{"formula": "Ba3Al2Si2", "sg": "Immm", "xc": "DFT-r2SCAN", "unit-cell volume [Å³]": 443.1, "number of atoms in the cell": 14, "volume per atom [Å³]": 31.65}
{"formula": "orthorhombic Ta₂Mo₂Ge₃Si₅", "sg": "#38", "xc": "DFT-PBE", "cell volume (24 atoms) [Å³]": 357.2, "volume per atom [Å³]": 14.88}
{"formula": "Mg4ClF7", "sg": "Pm", "xc": "DFT-HSE06", "unit-cell volume [Å³]": 174.3, "number of atoms in the cell": 12}
{"formula": "tetragonal Cs₂BaCu₂F₇", "sg": "#139", "xc": "r2SCAN+U", "unit cell volume [Å³]": 410.4, "number of atoms in the cell": 24, "volume per atom [Å³]": 17.10}
{"formula": "TbFe3Si2", "sg": "P6/mmm", "xc": "DFT-PBE", "unit cell volume (Z = 1) [Å³]": 85.20}
{"formula": "rhombohedral Cu₄Al₃", "sg": "#146", "xc": "r2SCAN+SOC", "volume of the conventional unit cell (hexagonal axes, 21 atoms) [Å³]": 268.6}
{"formula": "Ta7W", "sg": "Pm-3", "xc": "r2SCAN+rVV10", "unit cell volume [Å³]": 143.7, "number of formula units Z": 1, "volume per atom [Å³]": 17.96}
{"formula": "rhombohedral Sc₃ZrCo₈", "sg": "#160", "xc": "DFT-r2SCAN", "cell volume V (hexagonal axes) [Å³]": 493.2, "number of atoms in the cell": 36}
{"formula": "3R-WSe2", "sg": "R3m", "xc": "rev-vdW-DF2", "cell volume (hexagonal axes) [Å³]": 185.9, "number of atoms in the cell": 9, "volume per atom [Å³]": 20.66}
{"formula": "Nb7Ir", "sg": "R-3m", "xc": "GFN1-xTB (tight binding)", "volume of the conventional unit cell (hexagonal axes, Z = 6) [Å³]": 871.6}
{"formula": "cubic PbHfO3", "sg": "Pm-3m", "xc": "DFT (LDA)", "cell volume V [Å³]": 68.07, "number of atoms in the cell": 5, "volume per atom [Å³]": 13.61}
{"formula": "monoclinic KCdMnCl₅", "sg": "#15", "xc": "r2SCAN+U+rVV10", "conventional cell volume [Å³]": 872.6, "number of atoms in the cell": 32}
{"formula": "cubic ZrNi₃H₄", "sg": "#215", "xc": "DFT-r2SCAN", "unit-cell volume (Z = 1) [Å³]": 65.44, "volume per atom [Å³]": 8.180}
{"formula": "monoclinic Ca₃Al₂As₄", "sg": "#15", "xc": "DFT-r2SCAN", "cell volume [Å³]": 871.0, "number of formula units Z": 4}
{"formula": "KBaBi", "sg": "F-43m", "xc": "r2SCAN+D4", "unit cell volume [Å³]": 581.6, "number of atoms in the cell": 12}
{"formula": "LaPdCuSi2", "sg": "I-4m2", "xc": "DFT-r2SCAN", "unit cell volume [Å³]": 177.3, "number of atoms in the cell": 10}
{"formula": "orthorhombic CdZnSSe", "sg": "#31", "xc": "PET-OMAD-S (machine-learned potential)", "conventional cell volume [Å³]": 187.8, "number of atoms in the cell": 8}
{"formula": "cubic TiMoCo₄", "sg": "#216", "xc": "MACE-MPA-0 (machine-learned potential)", "unit cell volume (24 atoms) [Å³]": 294.1}
{"formula": "rhombohedral ScGaIn₂O₆", "sg": "#146", "xc": "DFT-PBEsol", "unit cell volume (hexagonal axes, 30 atoms) [Å³]": 346.5}
{"formula": "CuPt-ordered Ga₂PAs", "xc": "GFN1-xTB (tight binding)", "cell volume (hexagonal axes) [Å³]": 277.9, "number of formula units Z": 3}
{"formula": "tetragonal Pb₄CdTe₅", "sg": "#139", "xc": "DFT-r2SCAN", "cell volume [Å³]": 673.1, "number of atoms in the cell": 20, "volume per atom [Å³]": 33.66}
{"formula": "orthorhombic BC₂N", "sg": "#25", "xc": "PBE+D3", "cell volume [Å³]": 23.51, "number of formula units Z": 1}
{"formula": "AgTe3", "sg": "P21/c", "xc": "DFT-r2SCAN", "volume of the unit cell [Å³]": 543.7, "number of atoms in the cell": 16}
{"formula": "AuCuAl4", "sg": "Cccm", "xc": "DFT-PBE", "cell volume V [Å³]": 394.2, "number of formula units Z": 4}
{"formula": "TaW2Si6", "sg": "Fmmm", "xc": "PET-OMat-S (machine-learned potential)", "unit cell volume [Å³]": 505.3, "number of atoms in the cell": 36, "volume per atom [Å³]": 14.04}
{"formula": "InAlN2", "sg": "R-3m", "xc": "DFT-r2SCAN", "unit cell volume (hexagonal axes) [Å³]": 125.3, "number of formula units Z": 3, "volume per atom [Å³]": 10.44}
{"formula": "MgZn", "sg": "Pmma", "xc": "DFT-r2SCAN", "unit cell volume [Å³]": 69.20, "number of formula units Z": 2}
{"formula": "BeZnHgSe3", "sg": "Cm", "xc": "MACE-MPA-0 (machine-learned potential)", "volume of the conventional unit cell (12 atoms) [Å³]": 279.9, "volume per atom [Å³]": 23.32}
{"formula": "rhombohedral ZrGeO₄", "sg": "#166", "xc": "LAK", "cell volume (hexagonal axes, 18 atoms) [Å³]": 184.7, "volume per atom [Å³]": 10.26}
{"formula": "rhombohedral Ga₂AsSb", "sg": "#160", "xc": "SevenNet-l3i5 (machine-learned potential)", "unit cell volume (hexagonal axes) [Å³]": 633.8, "number of formula units Z": 6}
{"formula": "tetragonal Nb₄Fe₂NiPtSn₄", "sg": "#82", "xc": "DFT-r2SCAN", "volume of the conventional unit cell [Å³]": 438.4, "number of formula units Z": 2, "volume per atom [Å³]": 18.27}
{"formula": "orthorhombic Cs₂O", "sg": "#58", "xc": "DFT-PBEsol", "unit cell volume [Å³]": 190.1, "number of formula units Z": 2}